Computed values

FO$_3$Ti$_2$ (Pmn2$_1$, orthorhombic) / r²SCAN+U / energy above the convex hull 25 meV atom⁻¹ / Fermi-level density of states 0.24 per eV per atom / γ$_{bare}$ 3.36 mJ/(mol K²) / volumetric mass density 4.11 g/cm3 [lab value: FO3Ti2 (rutile, P42/mnm): density = 4.26 g/cm³ (X-ray density, X-ray cell)]
La$_2$Ni$_3$Si (lanthanum nickel silicide) (P6$_3$/mmc, hexagonal) / r2SCAN / energy above the convex hull 78 meV atom⁻¹ / energy of cohesion 4.87 eV atom⁻¹ / Fermi-level density of states 0.62 per eV per atom / γ$_{bare}$ 8.82 mJ/(mol K²) / volumetric mass density 7.82 g/cm3
amorphous AlTiHfO$_x$ (Al:Ti:Hf = 77:14:9) / r²SCAN+rVV10 (remark: a learned potential made the glass) / vibrational entropy at 300 K 1.70 k_B per atom / zero point energy E$_{ZP}$ 86.5 meV atom⁻¹
Rh3Co4Ni (Pm) / PBEsol+DMFT / linear specific heat coefficient γ 83.12 mJ/(mol K²)
MgFeRh (P4/nmm) / r2SCAN / energy above the convex hull 39 meV atom⁻¹ / energy of cohesion 4.22 eV atom⁻¹ / Fermi-level density of states 0.32 per eV per atom / γ$_{bare}$ 2.28 mJ/(mol K²) / volumetric mass density 6.75 g/cm3
Cu$_2$HfGa intermetallic (P6$_3$/mmc, hexagonal) / r2SCAN / energy above the convex hull 26 meV atom⁻¹ / energy of cohesion 4.57 eV atom⁻¹ / Fermi-level density of states 0.37 per eV per atom / γ$_{bare}$ 3.52 mJ/(mol K²) / volumetric mass density 10.5 g/cm3 / ΔE$_f$ with SOC -0.323 eV atom⁻¹
Tb$_{11}$Ni$_4$In$_9$ intermetallic (Cmmm, orthorhombic) / r2SCAN / energy above the convex hull 0.0 meV atom⁻¹ / Fermi-level density of states 0.50 per eV per atom / γ$_{bare}$ 28.3 mJ/(mol K²) / volumetric mass density 8.83 g/cm3
SrPdGaAl intermetallic (R3m, rhombohedral) / r2SCAN / energy above the convex hull 100 meV atom⁻¹ / energy of cohesion 3.70 eV atom⁻¹ / Fermi-level density of states 0.52 per eV per atom / γ$_{bare}$ 4.96 mJ/(mol K²) / volumetric mass density 5.24 g/cm3